At the r2SCAN+rVV10 level, La3PN5 in P-1, triclinic shows a formation enthalpy of -1.42 eV/atom.
At the DFT-r2SCAN level, Nb4B3C2 in Cmcm shows an absorption cross section per unit volume of a small sphere in water from 400 to 700 nm of 12 μm²/μm³ and an absorption cross section per unit volume of a small sphere in water from 700 to 1350 nm of 4.0 μm²/μm³.
According to DFT-r2SCAN, Fe2TcP in I-4, tetragonal has a V/N of 12.1 Å3/atom.
At the DFT-r2SCAN level, PuTh3Ce2P6 in C2/m, monoclinic shows a V/N of 25.4 Å3/atom.
According to DFT-r2SCAN, NiAuZn in Cm has a total DOS at the Fermi energy calculated with SOC of 0.31 per eV per atom.
At the DFT-r2SCAN level, thiospinel FeCo2S4 shows an electron occupation of the 3d subshell per cobalt atom of 7.7, a VBM-referenced center of mass of the occupied Co 3d partial DOS of -2.19 eV, an electron occupation of the 3d subshell per iron atom of 6.4, a VBM-referenced center of mass of the occupied Fe 3d partial DOS of -3.17 eV, an electron occupation of the 3p subshell per sulfur atom of 4.6 and a VBM-referenced center of mass of the occupied S 3p partial DOS of -4.37 eV.
According to DFT-HSE06, AgYBaSeS2 in Cmcm, orthorhombic has a theoretical E_g^dir of 2.53 eV and a theoretical band-gap energy (incl. SOC) of 2.29 eV.
According to r2SCAN+rVV10, In3CuAs2Se2 in P-4m2, tetragonal has an orbital-resolved DOS at E_F for Cu 3d (eV⁻¹ per Cu atom) of 0.013, an orbital-resolved DOS at E_F for In 5s (eV⁻¹ per In atom) of 0.00, an orbital-resolved DOS at E_F for In 5p (eV⁻¹ per In atom) of 0.00, an orbital-resolved DOS at E_F for As 4s (eV⁻¹ per As atom) of 0.00, an orbital-resolved DOS at E_F for As 4p (eV⁻¹ per As atom) of 0.003 and an orbital-resolved DOS at E_F for Se 4p (eV⁻¹ per Se atom) of 0.005.